m-HfO2, (Ca_Hf + F_O) complex by HSE06 (remark: the host may rearrange around Ca_Hf–F_O(+1)) => μ_spin(q = +1) 0 μ_B
Ag3PF6Br2 in C2/m, No. 12 by r2SCAN => shear modulus 6.8 GPa, E-modulus 18.6 GPa, Poisson's ratio ν 0.36, density 4.98 g cm⁻³, bulk modulus (K) 20.3 GPa, universal anisotropy index A^U 1.7
CuPtY2 in Pmn2_1, No. 31 by r2SCAN => interband ε_2 at 3 eV 9.8, interband ε_2 at 5 eV 6.5
Fe2AgS3 in P2_1/c, No. 14 by r2SCAN => antiferromagnetic-to-paramagnetic transition temperature 1070 K, T_ord (mean field) 1590 K, Θ_CW -976 K, energy width of the spin-wave spectrum 252 meV, maximum spin-wave velocity 73 km/s, spin-wave velocity along the slowest direction 53 km/s
HgMg3Li in Cmcm, No. 63 by r2SCAN, from the optical spectrum => ħω_p (Drude) 5.76 eV
AlBa in R-3m, No. 166 by r2SCAN+rVV10 => heat of formation -0.24 eV atom⁻¹
NaK2GeF8 in P-1, No. 2 by r2SCAN => electric field gradient V_zz at K -2.27 ×10²¹ V/m², η of the EFG at K 0.73, K NQCC (absolute value) 3.30 MHz, highest NQR transition frequency for K 1.79 MHz, electric field gradient V_zz at Na 1.47 ×10²¹ V/m², η of the EFG at Na 0.74
Pt6ZrHf in P4/mmm, No. 123 by r2SCAN => ⟨q_Bader⟩(Hf) 2.01 e, ⟨q_Bader⟩(Zr) 1.97 e, ⟨q_Bader⟩(Pt) -0.66 e